{"formula": "monoclinic CaCrF5", "sg": "C2/c, monoclinic", "xc": "r2SCAN+U", "phonon free energy at 50 K [meV/atom]": 54, "phonon free energy at 100 K [meV/atom]": 52, "phonon free energy at 200 K [meV/atom]": 40, "phonon free energy at 298 K [meV/atom]": 20, "phonon free energy at 600 K [meV/atom]": -80, "phonon free energy at 1000 K [meV/atom]": -270}
{"formula": "triclinic Gd3CuO6", "sg": "P-1, triclinic", "xc": "DFT (r2SCAN)", "electron effective mass m* [m_e]": 2.30}
{"formula": "Ca2Ir3GaGe4", "sg": "P-4m2", "xc": "DFT (r2SCAN)", "theoretical band gap with SOC [eV]": 0.00}
{"formula": "Mg2In2Se5", "sg": "P-3m1", "xc": "r2SCAN+rVV10", "square root of the per-axis mean-square displacement (MSD) of Mg at 298 K [Å]": 0.132, "square root of the per-axis mean-square displacement (MSD) of In at 298 K [Å]": 0.123, "square root of the per-axis mean-square displacement (MSD) of Se at 298 K [Å]": 0.118}
{"formula": "triclinic C14H16N2O8Zn", "sg": "P-1, triclinic", "xc": "r2SCAN+rVV10", "E above hull [meV/atom]": 235, "atomisation energy per atom [eV/atom]": 4.81, "density [g cm⁻³]": 1.92}
{"formula": "D03 Ni3Sb", "xc": "DFT (r2SCAN)", "theoretical bandgap [eV]": 0.0}
{"formula": "orthorhombic MgPd2Si", "sg": "Cmcm, orthorhombic", "xc": "DFT (r2SCAN)", "color coordinate difference a* − b*": -4.3}
{"formula": "K2Nd2PaSe6", "sg": "C2/m", "xc": "hybrid DFT (HSE06)", "remark": "4f levels left out", "theoretical bandgap [eV]": 2.0}